Within r2SCAN meta-GGA, Ga2AlB2As5 (Cm) (Cm order with 50% unlike pairs) is found to have a relative energy vs. the Cm ordering with 42% heteroatomic pairs of 0.091 meV atom⁻¹.